r²SCAN gives Sm2Te3 (Pnma) an EPC constant λ at an n-type doping level of 0.1 electrons/atom (r2SCAN) of 0.32, a logarithmic average phonon frequency ω$_{log}$ at a doping of 0.1 electrons per atom in r2SCAN of 10.5 meV, a r2SCAN-based critical temperature for superconductivity in anisotropic theory under n-type doping of 0.1 electrons per atom of 0.1 K and a r2SCAN-calculated critical temperature for superconductivity at an electron doping level of 0.1 per atom of 0.0 K.